Calculated properties

| compound | symmetry | system | theory | result |
|---|---|---|---|---|
| TlMgTeI | P3m1 | - | r²SCAN+rVV10 | nearest neighbours (Mg–I) 2.75 Å; nearest neighbours (Mg–Te) 2.81 Å; nearest neighbours (Tl–I) 3.40 Å |
| NiPt6Rh4Ru | P-1 | - | PET-OMat-S (machine-learned potential) | formation energy 0.0 eV/atom |
| SbTe3Ti3 | P63/m | - | r²SCAN+rVV10 | bulk modulus 46 GPa |
| MgO3Zn2 | Imm2 | - | r2SCAN | static dielectric constant 8 |
| CuLa2Pt3 | Fmmm | - | r2SCAN | mean interband ε2 from 800 to 2500 nm 20 |
| (331)-oriented C15 HfW2 surface | Fd-3m | - | r2SCAN | surface energy 3.4 J/m2 |
| scandium sesquitelluride | C2/m | - | r²SCAN+rVV10 | mean electron effective mass 0.38 m_e |
| Ca3O6Sb | C2/m | - | r2SCAN | formation energy -2.5 eV/atom |
| AlB2N2P | I-4m2 | - | r2SCAN | lowest optical phonon at the zone centre (negative if imaginary) 283.3 cm⁻¹; mean lattice thermal conductivity at 300 K 42.37 W/(m K); lattice thermal conductivity across the c axis at 300 K 49.73 W/(m K); mean lattice thermal conductivity at 300 K with a single isotope of each element 43.54 W/(m K) |
| (30-31)-oriented hexagonal molybdenum monophosphide surface | - | - | r2SCAN | surface energy 2.3 J/m2 |
| Li2O2Pd | Immm | interstitial H atom (H_i) | DD-RSH-CAM | transition level above valence band (+1/0) 2.58 eV; transition level below conduction band (+1/0) 2.27 eV; transition level above valence band (0/-1) 3.24 eV; transition level below conduction band (0/-1) 1.61 eV |
| Co2O5Ta | P-1 | - | HSE06 | calculated least direct gap 3.13 eV; density 7.63 g/cm³ |